[optB86b-vdW] tetragonal BaNi2As2 (I4/mmm, No. 139): unit cell volume (Z = 2) = 197.8 Å³, volume per atom = 19.78 Å³
[GFN1-xTB (tight binding)] TaNb6 (I4/mmm, No. 139): unit cell volume (14 atoms) = 263.2 Å³, volume per atom = 18.80 Å³
[DFT (PBE)] FePO4-II: unit cell volume (24 atoms) = 271.2 Å³, volume per atom = 11.30 Å³
[DFT (r2SCAN)] MgPdIn2 (Cmcm): unit cell volume = 324.8 Å³, number of formula units Z = 4
[DFT (r2SCAN)] Y2Au8Ga (Immm, No. 71): unit cell volume = 431.0 Å³, number of atoms in the cell = 22
[DFT (r2SCAN)] CaAgAs (P-62m, No. 189): unit cell volume = 192.4 Å³, number of atoms in the cell = 9, volume per atom = 21.38 Å³
[OFR2] Ag2Ga2S3Te (C2): unit cell volume = 367.4 Å³, number of formula units Z = 2
[DFT (PBE)] CaCu3Ru4O12 (Im-3): unit cell volume = 417.0 Å³, number of atoms in the cell = 40
[MACE-MPA-0+D3(BJ) (machine-learned potential)] Sr4Te3 (R-3m, No. 166): unit cell volume (hexagonal axes, Z = 3) = 843.1 Å³
[DFT (PBE)] CuZnTe2 (P3m1): unit cell volume = 113.9 Å³, number of atoms in the cell = 4
[DFT (r2SCAN)] Ba5Ca (P4/mmm, No. 123): unit cell volume = 379.0 Å³, number of formula units Z = 1
[SevenNet-0 (machine-learned potential)] HgSO4 (Pmn2_1, No. 31): unit cell volume (Z = 2) = 164.4 Å³
[DFT (r2SCAN)] WNiP2 (P6_3/mmc, No. 194): unit cell volume = 107.4 Å³, number of atoms in the cell = 8, volume per atom = 13.43 Å³
[r²SCAN+rVV10] LiSn2As2 (R-3m): unit cell volume (hexagonal axes) = 349.1 Å³, number of formula units Z = 3
[DFT (r2SCAN)] CuGaSnS4 (Imma, No. 74): unit cell volume = 540.4 Å³, number of formula units Z = 4
[DFT (r2SCAN)] Y3Zr2N4 (P-3m1, No. 164): unit cell volume = 137.1 Å³, number of atoms in the cell = 9
[DFT (PBEsol)] Tl2PtCl6 (Fm-3m): unit cell volume = 912.2 Å³, number of formula units Z = 4
[DFT (r2SCAN)] Mn2SiC (P6_3/mmc, No. 194): unit cell volume = 84.72 Å³, number of formula units Z = 2
[rev-vdW-DF2] WMoS4 (P-6m2, No. 187): unit cell volume = 107.6 Å³, number of formula units Z = 1
[DFT (r2SCAN)] Mg4SnSi3N8 (P3m1, No. 156): unit cell volume = 184.5 Å³, number of formula units Z = 1, volume per atom = 11.53 Å³
[DFT (PBEsol)] Ta3Sn (Pm-3n, No. 223): unit cell volume (8 atoms) = 145.6 Å³, volume per atom = 18.19 Å³
[DFT (PBEsol)] MgZn4S4Te (P1, No. 1): unit cell volume = 214.0 Å³, number of formula units Z = 1
[DFT (r2SCAN)] Sc3Ni8Ga (R3m, No. 160): unit cell volume (hexagonal axes) = 468.0 Å³, number of atoms in the cell = 36
[DFT (PBE)] CoNi3Si8 (Cmmm, No. 65): unit cell volume = 318.8 Å³, number of formula units Z = 2, volume per atom = 13.28 Å³
[HSE06+D3(BJ)] ZnSeSC2O6F6 (R3, No. 146): unit cell volume (hexagonal axes) = 699.4 Å³, number of atoms in the cell = 51, volume per atom = 13.71 Å³
[r²SCAN+rVV10] BiPtO4 (Pna2_1, No. 33): unit cell volume = 296.4 Å³, number of atoms in the cell = 24, volume per atom = 12.35 Å³
[DFT (PBE)] NiCdZn2 (P4/mmm): unit cell volume (Z = 1) = 61.43 Å³
[DFT (r2SCAN)] Rb3SbO4 (Imm2, No. 44): unit cell volume (Z = 2) = 383.0 Å³
[DFT (r2SCAN)] PdH (Pbam, No. 55): unit cell volume (Z = 8) = 149.3 Å³
[DFT (r2SCAN)] face-centered cubic Pd: unit cell volume = 59.90 Å³, number of atoms in the cell = 4
[DFT (r2SCAN)] Cu (Fm-3m, No. 225): unit cell volume (4 atoms) = 45.71 Å³
[mBEEF] Ta3Mo5 (P4/mmm, No. 123): unit cell volume (Z = 1) = 127.7 Å³